Computed values

We ran r2SCAN+rVV10 on a neutral mercury vacancy defect in ordered Hg₀.₂₅Cd₀.₇₅Se (P-43m) (Hg-rich conditions) and found that its formation energy is 2.6 eV.